Q: What does r2SCAN+U give for CoCuNa₂F₆ [P2₁/c]?
A: The volume is 11.6 A^3/atom.

Task: estimate the r2SCAN meta-GGA result for Sc3Pt2Ag [P4/mmm].
Answer: ΔHf -1.00 eV/atom

Q: What does r2SCAN+D3(BJ) give for 1T-TiS2 [P-3m1] (+2% uniaxial strain along [0001], other dimensions held)?
A: The average nearest-neighbour interatomic distance is 2.418 angstrom, the shortest S–X distance (X in the first shell) is 2.418 angstrom and the longest S bond length in the first coordination shell is 2.418 angstrom.

Task: estimate the r2SCAN+rVV10 result for Ag₂GeTe₃ [Imm2].
Answer: volume 30.8 A^3/atom